Compound, Space group, Case, Theory, Cubic force at classical thermal amplitudes (% of harmonic), Percentage of the inverse lifetime of heat-carrying phonons due to four-phonon collisions, Percentage of κ_lat carried by phonon coherences
RuAsTe, "P21/c, No. 14", at 600 kelvin, r2SCAN, 16, 6, 1